DFT results

crystal  space group  system  method  result
Zn7O2(AsO6)(AsO4)  Imma  -  DFT (r2SCAN)  formation energy per atom -1.57 eV atom⁻¹
ZnTi2Te4  C2/m  -  PBEsol+DMFT at 600 K with a fixed double counting, paramagnetic  DMFT-calculated electronic gap of the paramagnet 0.0 eV; DMFT mass enhancement 1.61; DMFT electronic specific heat coefficient per formula unit 31.8 mJ/(mol K²); largest instantaneous local magnetic moment along one axis from DMFT 1.69 μ_B; largest PM-state long-lived site magnetic moment along one axis calculated with DMFT 0.58 μ_B
BaSn2Bi2  R-3m, No. 166  -  r2SCAN+rVV10  R(450 nm) 64 %; R(550 nm) 62 %; R(633 nm) 55 %; R(650 nm) 55 %
HfCrSi  Pnma, No. 62  -  DFT (r2SCAN)  magnetic transition temperature from mean-field theory (MFT) 1710 K; asymptotic Curie temperature -1510 K; total magnon bandwidth W_mag 398 meV; spin-wave velocity vsw (maximum) 130 km s⁻¹
Rb4PaU3Te8  R-3m, No. 166  -  r2SCAN+rVV10  net spin moment 0.69 μ_B/atom
BaTe2  I4/mcm, No. 140  -  r2SCAN+rVV10 and r2SCAN  electron Fröhlich coupling constant 1.02; Eb (electron polaron) 16 meV; electron-polaron mass m_pol 0.57 m_e; hole Fröhlich parameter αh 0.941; hole polaron binding energy 15 meV; h⁺ polaron eff. mass 0.48 m_e
ScBSe3  R-3c, No. 167  -  PET-MAD-S 1.6 (machine-learned potential)  Voigt–Reuss–Hill shear modulus 32.38 GPa; E_VRH 82.84 GPa; second-order elastic constant C11 124.8 GPa; second-order elastic constant C12 48.18 GPa; second-order elastic constant C13 39.65 GPa; second-order elastic constant C33 77.01 GPa
Y3Pd8Ag  R3m, No. 160  -  DFT (r2SCAN)  real part of the dielectric constant at a wavelength of 633 nm 1.8; imaginary permittivity ε″ at 633 nm 22
InAs0.889P0.111  F-43m, No. 216  randomly substituted solid solution  r2SCAN+rVV10  volume per atom 27.8 Å³ per atom
C16H15N3O2S  P-1, No. 2  -  r2SCAN + spin-orbit coupling  r²SCAN bandgap including SOC 2.21 eV
Ni2PtAl3  P4/mmm, No. 123  -  DFT (r2SCAN)  Ni 3d PDOS at EF (states/eV/Ni atom) 0.40; Pt 5d PDOS at EF (states/eV/Pt atom) 0.35; Al 3p PDOS at EF (states/eV/Al atom) 0.22
Rb3NaZn2F8  P-3m1, No. 164  -  DFT (r2SCAN)  formation energy per atom -2.79 eV atom⁻¹